Computed values

[vdW-DF-cx] tetragonal LiNdSi (P4/nmm, no. 129): enthalpy of formation = -0.5 eV atom⁻¹
[GGA-PBEsol] tetragonal CuGa3P2S2 (P-4m2, no. 115): enthalpy of formation = -0.5 eV atom⁻¹